At the DFT (r2SCAN) level, Al₂GaZn₅ (space group Immm) shows a Vzz(Ga) of -6.82 ×10²¹ V/m², an EFG asymmetry parameter η at the Ga site of 0.89, an unsigned quadrupole coupling constant (QCC) of Ga of 28.2 MHz, a max. NQR freq. (Ga) of 15.8 MHz, a Vzz(Al) of 0.74 ×10²¹ V/m² and an EFG asymmetry parameter η at the Al site of 0.80.

At the r2SCAN+rVV10 level, AsPTe₂Y₄ (space group P2/m) shows a Vzz(As) of 0.63 ×10²¹ V/m², an EFG asymmetry parameter η at the As site of 0.57, an unsigned quadrupole coupling constant (QCC) of As of 4.72 MHz, a max. NQR freq. (As) of 2.49 MHz, a Vzz(P) of 0.30 ×10²¹ V/m² and an EFG asymmetry parameter η at the P site of 0.57.

According to r2SCAN+rVV10, As₂SbSn (space group Cm) has a Vzz(Sn) of -3.32 ×10²¹ V/m², an EFG asymmetry parameter η at the Sn site of 0.11, a Vzz(Sb) of -4.10 ×10²¹ V/m², an EFG asymmetry parameter η at the Sb site of 0.07, an unsigned quadrupole coupling constant (QCC) of Sb of 53.8 MHz and a max. NQR freq. (Sb) of 16.1 MHz.

At the DFT (r2SCAN) level, YMg14Cu (space group Amm2) shows a Vzz(Y) of 3.51 ×10²¹ V/m², an EFG asymmetry parameter η at the Y site of 0.31, a Vzz(Cu) of -2.07 ×10²¹ V/m², an EFG asymmetry parameter η at the Cu site of 0.09, an unsigned quadrupole coupling constant (QCC) of Cu of 11.0 MHz and a max. NQR freq. (Cu) of 5.51 MHz.

According to r2SCAN+rVV10, 2H-niobium disulfide (space group P6₃/mmc) has a Vzz(Nb) of -6.88 ×10²¹ V/m², an EFG asymmetry parameter η at the Nb site of 0.00, an unsigned quadrupole coupling constant (QCC) of Nb of 53.2 MHz, a max. NQR freq. (Nb) of 8.87 MHz, a Vzz(S) of -1.57 ×10²¹ V/m² and an EFG asymmetry parameter η at the S site of 0.00.

According to DFT (r2SCAN), Mg₃P₂ (magnesium phosphide) (space group R-3c) has a Vzz(Mg) of 1.81 ×10²¹ V/m², an EFG asymmetry parameter η at the Mg site of 0.18, an unsigned quadrupole coupling constant (QCC) of Mg of 8.70 MHz, a max. NQR freq. (Mg) of 2.59 MHz, a Vzz(P) of -0.41 ×10²¹ V/m² and an EFG asymmetry parameter η at the P site of 0.00.

According to r2SCAN+rVV10, Cs₂PoSe (space group Pnma) has a Vzz(Cs) of 6.90 ×10²¹ V/m², an EFG asymmetry parameter η at the Cs site of 0.73, an unsigned quadrupole coupling constant (QCC) of Cs of 0.573 MHz, a max. NQR freq. (Cs) of 0.116 MHz, a Vzz(Po) of 229 ×10²¹ V/m² and an EFG asymmetry parameter η at the Po site of 0.01.

At the DFT (r2SCAN) level, Pd₂SiYb (space group Pnma) shows a Vzz(Pd) of 6.82 ×10²¹ V/m², an EFG asymmetry parameter η at the Pd site of 0.81, an unsigned quadrupole coupling constant (QCC) of Pd of 109 MHz, a max. NQR freq. (Pd) of 29.7 MHz, a Vzz(Si) of 1.77 ×10²¹ V/m² and an EFG asymmetry parameter η at the Si site of 0.42.

According to r2SCAN+U, GeMnO₆Te (space group P-31c) has a Vzz(Mn) of -0.91 ×10²¹ V/m², an EFG asymmetry parameter η at the Mn site of 0.00, an unsigned quadrupole coupling constant (QCC) of Mn of 7.24 MHz, a max. NQR freq. (Mn) of 2.17 MHz, a Vzz(Ge) of 2.09 ×10²¹ V/m² and an EFG asymmetry parameter η at the Ge site of 0.00.

According to DFT (r2SCAN), Ca2Rh3Bi (space group R-3m) has a Vzz(Bi) of -15.3 ×10²¹ V/m², an EFG asymmetry parameter η at the Bi site of 0.00, an unsigned quadrupole coupling constant (QCC) of Bi of 157 MHz and a max. NQR freq. (Bi) of 26.1 MHz.

According to DFT (r2SCAN), Hf₂MoZn₂ (space group Cmmm) has a Vzz(Hf) of 14.3 ×10²¹ V/m², an EFG asymmetry parameter η at the Hf site of 0.63, an unsigned quadrupole coupling constant (QCC) of Hf of 1164 MHz, a max. NQR freq. (Hf) of 239 MHz, a Vzz(Mo) of -2.93 ×10²¹ V/m² and an EFG asymmetry parameter η at the Mo site of 0.04.

At the DFT (r2SCAN) level, La8CoNi2Ru (space group P2/m) shows a Vzz(Co) of 4.83 ×10²¹ V/m², an EFG asymmetry parameter η at the Co site of 0.87, an unsigned quadrupole coupling constant (QCC) of Co of 49.1 MHz, a max. NQR freq. (Co) of 9.66 MHz, a Vzz(Ni) of -7.85 ×10²¹ V/m² and an EFG asymmetry parameter η at the Ni site of 0.53.

According to r2SCAN+rVV10, CsPbScTe3 (space group P21/m) has a Vzz(Cs) of -6.31 ×10²¹ V/m², an EFG asymmetry parameter η at the Cs site of 0.14, an unsigned quadrupole coupling constant (QCC) of Cs of 0.523 MHz, a max. NQR freq. (Cs) of 0.112 MHz, a Vzz(Pb) of -8.19 ×10²¹ V/m² and an EFG asymmetry parameter η at the Pb site of 0.37.

According to DFT (r2SCAN), La₂O₂Te (lanthanum oxytelluride) (space group P6₃/mmc) has a Vzz(La) of -4.41 ×10²¹ V/m², an EFG asymmetry parameter η at the La site of 0.00, an unsigned quadrupole coupling constant (QCC) of La of 22.0 MHz, a max. NQR freq. (La) of 4.70 MHz, a Vzz(O) of -1.64 ×10²¹ V/m² and an EFG asymmetry parameter η at the O site of 0.00.

According to DFT (r2SCAN), Au₅Hf (space group C2/m) has a Vzz(Hf) of 8.20 ×10²¹ V/m², an EFG asymmetry parameter η at the Hf site of 0.47, an unsigned quadrupole coupling constant (QCC) of Hf of 668 MHz and a max. NQR freq. (Hf) of 140 MHz.

At the DFT (r2SCAN) level, WAlB4 (space group Immm) shows a Vzz(W) of 3.75 ×10²¹ V/m², an EFG asymmetry parameter η at the W site of 0.21, a Vzz(Al) of 0.89 ×10²¹ V/m², an EFG asymmetry parameter η at the Al site of 0.30, an unsigned quadrupole coupling constant (QCC) of Al of 3.14 MHz and a max. NQR freq. (Al) of 0.926 MHz.

At the DFT (r2SCAN) level, BaIrO₃ (barium iridate) (space group P6₃/mmc) shows a Vzz(Ba) of 10.4 ×10²¹ V/m², an EFG asymmetry parameter η at the Ba site of 0.00, an unsigned quadrupole coupling constant (QCC) of Ba of 59.3 MHz, a max. NQR freq. (Ba) of 29.6 MHz, a Vzz(O) of -10.5 ×10²¹ V/m² and an EFG asymmetry parameter η at the O site of 0.07.

At the DFT (r2SCAN) level, GdTl (space group P4/mmm) shows a Vzz(Gd) of 1.24 ×10²¹ V/m², an EFG asymmetry parameter η at the Gd site of 0.00, an unsigned quadrupole coupling constant (QCC) of Gd of 38.0 MHz, a max. NQR freq. (Gd) of 19.0 MHz, a Vzz(Tl) of -38.4 ×10²¹ V/m² and an EFG asymmetry parameter η at the Tl site of 0.00.

According to DFT (r2SCAN), Pd₃Te (space group I-4) has a Vzz(Te) of 3.56 ×10²¹ V/m² and an EFG asymmetry parameter η at the Te site of 0.87.

According to r2SCAN+rVV10, Tl2Y2TiS6 (space group C2/m) has a Vzz(Tl) of -9.14 ×10²¹ V/m², an EFG asymmetry parameter η at the Tl site of 0.07, a Vzz(Y) of 1.93 ×10²¹ V/m², an EFG asymmetry parameter η at the Y site of 0.05, a Vzz(Ti) of -0.71 ×10²¹ V/m² and an EFG asymmetry parameter η at the Ti site of 0.49.

At the DFT (r2SCAN) level, Tl3Cr2PaS6 (space group C2/m) shows a Vzz(Cr) of -0.60 ×10²¹ V/m², an EFG asymmetry parameter η at the Cr site of 0.39, an unsigned quadrupole coupling constant (QCC) of Cr of 2.17 MHz and a max. NQR freq. (Cr) of 1.11 MHz.

At the r2SCAN+rVV10 level, C₁₀H₈ClN₃O₄ (space group P2₁) shows a Vzz(Cl) of 35.9 ×10²¹ V/m², an EFG asymmetry parameter η at the Cl site of 0.13, an unsigned quadrupole coupling constant (QCC) of Cl of 71.0 MHz and a max. NQR freq. (Cl) of 35.6 MHz.

At the r2SCAN+rVV10 level, Cl₆Rb₂RuTl (space group I4/m) shows a Vzz(Ru) of -20.7 ×10²¹ V/m², an EFG asymmetry parameter η at the Ru site of 0.00, an unsigned quadrupole coupling constant (QCC) of Ru of 230 MHz and a max. NQR freq. (Ru) of 69.1 MHz.

At the r2SCAN+rVV10 level, ScPSe3S (space group P-1) shows a Vzz(Sc) of -1.82 ×10²¹ V/m², an EFG asymmetry parameter η at the Sc site of 0.78, an unsigned quadrupole coupling constant (QCC) of Sc of 9.68 MHz, a max. NQR freq. (Sc) of 1.94 MHz, a Vzz(P) of -1.24 ×10²¹ V/m² and an EFG asymmetry parameter η at the P site of 0.32.

According to r2SCAN+rVV10, GdLa₃O (space group Pm-3m) has a Vzz(La) of -18.8 ×10²¹ V/m², an EFG asymmetry parameter η at the La site of 0.07, an unsigned quadrupole coupling constant (QCC) of La of 93.6 MHz, a max. NQR freq. (La) of 20.0 MHz, a Vzz(O) of -0.09 ×10²¹ V/m² and an EFG asymmetry parameter η at the O site of 0.00.

At the DFT (r2SCAN) level, Y3RuCu (space group Pmmn) shows a Vzz(Ru) of 6.18 ×10²¹ V/m², an EFG asymmetry parameter η at the Ru site of 0.15, an unsigned quadrupole coupling constant (QCC) of Ru of 68.7 MHz, a max. NQR freq. (Ru) of 20.5 MHz, a Vzz(Cu) of 3.94 ×10²¹ V/m² and an EFG asymmetry parameter η at the Cu site of 0.10.

According to r2SCAN+rVV10, Ba₄OSe₃ (space group Pmm2) has a Vzz(O) of -1.98 ×10²¹ V/m², an EFG asymmetry parameter η at the O site of 0.45, an unsigned quadrupole coupling constant (QCC) of O of 1.23 MHz and a max. NQR freq. (O) of 0.355 MHz.

At the DFT (r2SCAN) level, RhSc₈ (space group I4/mmm) shows a Vzz(Rh) of 6.88 ×10²¹ V/m² and an EFG asymmetry parameter η at the Rh site of 0.00.

According to DFT (r2SCAN), Au₂PdTi₂ (space group C2/m) has a Vzz(Pd) of -4.90 ×10²¹ V/m², an EFG asymmetry parameter η at the Pd site of 0.39, an unsigned quadrupole coupling constant (QCC) of Pd of 78.2 MHz and a max. NQR freq. (Pd) of 22.8 MHz.

At the DFT (r2SCAN) level, Os₃PaSc₂ (space group P-3m1) shows a Vzz(Sc) of -0.10 ×10²¹ V/m², an EFG asymmetry parameter η at the Sc site of 0.00, an unsigned quadrupole coupling constant (QCC) of Sc of 0.538 MHz and a max. NQR freq. (Sc) of 0.115 MHz.

According to r2SCAN+rVV10, C₁₂H₁₁N₅O₂S (space group Pc) has a Vzz(S) of 21.3 ×10²¹ V/m², an EFG asymmetry parameter η at the S site of 0.61, an unsigned quadrupole coupling constant (QCC) of S of 35.7 MHz and a max. NQR freq. (S) of 18.9 MHz.

At the DFT (r2SCAN) level, delafossite YCuO2 (space group R-3m) shows a Vzz(Y) of 11.8 ×10²¹ V/m², an EFG asymmetry parameter η at the Y site of 0.00, a Vzz(Cu) of -9.03 ×10²¹ V/m², an EFG asymmetry parameter η at the Cu site of 0.00, an unsigned quadrupole coupling constant (QCC) of Cu of 48.0 MHz and a max. NQR freq. (Cu) of 24.0 MHz.